Formula	Space group	System	Theory	Remark	Result
diindium pentatelluride (In2Te5)	I4/m, #87	-	MVS	-	hole conductivity effective mass (directional harmonic mean) 0.556 m_e
C10H8I2N2Pt	C2/c, #15	at 6 GPa	optB88-vdW	doubtful	hole conductivity effective mass (directional harmonic mean) 1.940 m_e
ordered Mg0.25Cd0.25Hg0.5Se	I-42m, #121	-	GLLB-SC	-	hole conductivity effective mass (directional harmonic mean) 0.211 m_e
ordered Cs0.25Rb0.5Li0.25F	Imm2, #44	-	r²SCAN	doubtful	hole conductivity effective mass (directional harmonic mean) 4.174 m_e
Na3Tl2Br5	C2/m	-	GGA-PBEsol	-	hole conductivity effective mass (directional harmonic mean) 0.974 m_e
InAl2P3	C2/m, #12	at 1.5 GPa	TM	doubtful	hole conductivity effective mass (directional harmonic mean) 0.371 m_e
GdGaO3	R3c	-	r²SCAN	-	hole conductivity effective mass (directional harmonic mean) 1.852 m_e; VRH shear modulus G 79.87 GPa; polycrystalline Young's modulus (Hill) 204.3 GPa; maximum phonon frequency at Γ (simulation cell) 722.1 1/cm; largest single-site spin moment (m_max) 6.924 μB; Poisson's ratio (Voigt–Reuss–Hill average) 0.279
ordered IrSnSe0.5S0.5	Pc, #7	(010) in-plane biaxial strain of -1.2%	r²SCAN+rVV10+SOC	-	hole conductivity effective mass (directional harmonic mean) 0.294 m_e